First-principles data

YVO4 in P4/nbm by DFT (r2SCAN) => G 63.6 GPa, elastic modulus (E) 168 GPa, Poisson's ratio 0.32, D_calc 4.83 g/cm^3, modulus of hydrostatic compression 151 GPa, universal anisotropy index A^U 0.09; vs expt.: YVO4 (I41/amd): Young's modulus = 133 GPa, Poisson's ratio = 0.33 (single crystal, Nd-doped), density = 4.22 g/cm³ (298 K), bulk modulus = 138 GPa
ordered Al0.75Ga0.25O in C2 by DFT (r2SCAN) => calculated E_gap 2.55 eV
lithium nickel oxide (LiNiO2) in C2/m by r²SCAN+U => magnetic moment 0.00 μB per atom
La-Y compound La5Y3 in Cmmm by DFT (r2SCAN) => elastic constant C11 39.4 GPa, elastic constant C12 24.0 GPa, elastic constant C13 24.7 GPa, elastic constant C22 41.9 GPa, elastic constant C23 21.3 GPa, elastic constant C33 44.0 GPa
Mo, dilute limit of Zn doping by DFT (r2SCAN) (remark: it replaces Mo) => solution energy relative to the elemental solute 0.48 eV, E_sol at the solubility limit 0.59 eV, solute relaxation volume -1.8 Å³ per solute atom, strongest solute–vacancy binding energy among neighboring sites 0.16 eV
Ca-Ag-Zn compound Ca2Ag4Zn5 in Fmmm by DFT (r2SCAN) => ε′(633 nm) -12, imaginary part of the dielectric function at 633 nm 14
indium aluminum gallium nitride (In2AlGa3N6) in P1 by DFT (r2SCAN) => εs 10.7
CsMnP2O8 in C2/m by r²SCAN+U => nearest-neighbour bond length d(P–O) 1.50 Å, nearest-neighbour bond length d(Mn–O) 1.85 Å, nearest-neighbour bond length d(Cs–O) 3.10 Å
TaVSi4 in P4/mmm, 1 + 1 superlattice by DFT (PBEsol) => average volume per atom 13.5 Å^3/atom
Ag2SbPS4 in Cm by DFT (r2SCAN) => elastic constant C11 26.9 GPa, elastic constant C12 14.0 GPa, elastic constant C13 23.9 GPa, elastic constant C22 45.3 GPa, elastic constant C23 15.6 GPa, elastic constant C33 73.5 GPa
Sb4As2Se3 in C2/m, (001) surface plane by r²SCAN+rVV10 (remark: perhaps lowered by a distortion) => surface energy per unit area 0.27 J/m2
ZrSrGe2O7 in C2 by DFT (r2SCAN) => phonon contribution to the Helmholtz free energy (T = 50 K) 70 meV atom⁻¹, phonon contribution to the Helmholtz free energy (T = 100 K) 68 meV atom⁻¹, phonon contribution to the Helmholtz free energy (T = 200 K) 58 meV atom⁻¹, phonon contribution to the Helmholtz free energy (T = 298 K) 41 meV atom⁻¹, phonon contribution to the Helmholtz free energy (T = 600 K) -47 meV atom⁻¹, phonon contribution to the Helmholtz free energy (T = 1000 K) -218 meV atom⁻¹
manganese iron ruthenium silicide (MnFeRuSi) in F-43m by DFT (r2SCAN) => density of states at the Fermi level 0.56 per eV per atom
GdH2Br in R-3m by r²SCAN+rVV10 => hole effective mass in the ab plane 0.27 m₀
yttrium copper phosphide (YCu3P2) in P-3m1 by hybrid DFT (HSE06) => electronic DOS in a window of about ±0.2 eV centered on the Fermi energy 0.028 states/eV per atom, arithmetic mean of the Voigt and Reuss shear moduli 38.70 GPa, polycrystalline Young's modulus (Hill) 104.3 GPa, elastic stiffness coefficient c11 221.9 GPa, elastic stiffness coefficient c12 82.44 GPa, elastic stiffness coefficient c13 64.97 GPa
cubic TaNaO3 by DFT (LDA) => Poisson's ratio from the Hill-averaged bulk and shear moduli 0.270, longitudinal sound velocity vl (polycrystalline) 7.392 km s⁻¹, transverse acoustic velocity vT in polycrystalline form 4.147 km s⁻¹, Debye temperature from elastic constants 598.7 K
Pm-3m TbMg(110) on R-3m Bi2Te3(0001) by r²SCAN+rVV10 (remark: this method failed a lab check: work of separation) => ideal work of separation (W_sep) 1.71 J/m2
lithium manganese iodide (LiMn5I12) in C2/m by r²SCAN+U+rVV10 => PDOS(EF) of manganese 3d orbitals per eV per atom of Mn 0.18, PDOS(EF) of iodine 5p orbitals per eV per atom of I 0.57
strontium gallium phosphide (SrGa2P2) in R-3m by vdW-DF2 => average volume per atom 25.0 Å^3/atom
silver chromium molybdenum oxide (AgCrMo2O8) in P-3m1 by r²SCAN+U => me* 2.40 m₀
AuSb in Cm by DFT (r2SCAN) => N(EF) including spin-orbit coupling 0.34 per eV per atom
SnSi5C6 in R3 by DFT (PBEsol) => mh* (harmonic average over directions) 0.647 m₀
Cr5Ge in P-3m1 by DFT (r2SCAN) => largest atom-resolved magnetic moment 2.82 μ_B, saturation magnetic polarisation Js 0.30 T, modulus of the electron spin polarization P(EF) 99 %
Au-In-Ga compound Au4In2Ga in Cmcm by DFT (r2SCAN) => electric field gradient (EFG) Vzz at indium nuclei -4.54 ×10²¹ V/m², EFG asymmetry parameter η at the In site 0.07, size of the In NMR quadrupolar coupling CQ 84.8 MHz, highest In NQR frequency 14.1 MHz, electric field gradient (EFG) Vzz at gallium nuclei -10.3 ×10²¹ V/m², EFG asymmetry parameter η at the Ga site 0.98
I41md TaP(101) on R-3m CuGaO2(11-20) by r²SCAN+rVV10 => minimum distance across the interface d_min 1.72 Å, interface dipole (ID) 0.96 eV
sodium indium lanthanum phosphide (NaIn2LaP2) in P-3m1, on the lattice of NaLi2LaP2 by BLYP => electronic DOS in a window of about ±0.2 eV centered on the Fermi energy 0.393 states/eV per atom
VSO4F in P-1 by r²SCAN+U => formation energy relative to the convex hull 0.0 meV atom⁻¹, D_calc 3.24 g/cm^3
nickel bismuth phosphide (Ni8Bi2P) in Immm by HISS => electronic DOS in a window of about ±0.4 eV centered on the Fermi energy 0.407 states/eV per atom
a-As0.48Te0.52 by r²SCAN+rVV10 (remark: a learned potential made the glass) => harmonic specific heat at 100 K 0.188 kJ/(kg K), harmonic specific heat at 150 K 0.215 kJ/(kg K), harmonic specific heat at 200 K 0.226 kJ/(kg K), harmonic specific heat at 250 K 0.232 kJ/(kg K), harmonic specific heat at room temperature 0.236 kJ/(kg K), harmonic specific heat at 400 K 0.239 kJ/(kg K)
Ru-Cu-Zn compound RuCuZn2 in Fm-3m by DFT (r2SCAN) => L* 75, a* 3, b* value 2, C* value in CIELAB color space 3
Ca8PdAu2 in C2/m by DFT (r2SCAN) (remark: metallic, and in good metals electrons carry most of the heat) => bulk/shear modulus ratio 2.96, speed of longitudinal sound waves 3.37 km s⁻¹, vt 1.63 km s⁻¹, mean sound velocity vm 1.83 km s⁻¹, Debye temperature 167 K, minimum lattice contribution to the thermal conductivity 0.35 W m⁻¹ K⁻¹
Cu-Ag-In compound CuAg2In4 in C2/m by DFT (r2SCAN) => elastic constant C44 22.0 GPa, elastic constant C55 27.0 GPa, elastic constant C66 19.5 GPa, elastic constant C15 -4.7 GPa, elastic constant C25 -1.2 GPa, elastic constant C35 -5.8 GPa